H3OBr [No. 160] by DFT (LDA) (remark: doubtful: it relaxed to a cell whose proportions differ from the given one's by over 8%) -> calculated minimum vertical band gap 4.294 eV
Al3Ga3P2Sb4 [No. 156], -1.5% uniaxial strain along [11-20] by DFT-HSE06 -> calculated minimum vertical band gap 0.182 eV
Mg2HgSSe2 [Cmc21] by DFT-HSE06 -> calculated minimum vertical band gap 2.578 eV
SrN6 [Fddd], at 2.5 GPa by MN12-SX -> calculated minimum vertical band gap 5.100 eV
Al2CS [No. 122] by ωB97X -> calculated minimum vertical band gap 7.308 eV
Pb2AlTaO6 [R-3] by DFT (LDA) -> calculated minimum vertical band gap 3.150 eV
LuSbO4 [No. 13] by DFT-HSE06 -> calculated minimum vertical band gap 4.514 eV, G_Hill 74.22 GPa, VRH Young's modulus 191.1 GPa, Hill-averaged Poisson ratio 0.287, aggregate compressional wave velocity V_P 5.577 km s⁻¹, polycrystalline transverse sound velocity 3.047 km s⁻¹
MoWSTe3 [No. 11] by TPSS -> calculated minimum vertical band gap 1.000 eV
RhAsTe [Pca21] by DD-RSH-CAM+SOC -> calculated minimum vertical band gap 1.139 eV
Ga7InAs8 [No. 160], on the lattice of InGa7P8 by HSE12s -> calculated minimum vertical band gap 1.590 eV
ZnScAlSeTe3 [P1] by DFT-HSE06 -> calculated minimum vertical band gap 2.043 eV
C6H12Se2 [No. 2] by M08-HX -> calculated minimum vertical band gap 5.321 eV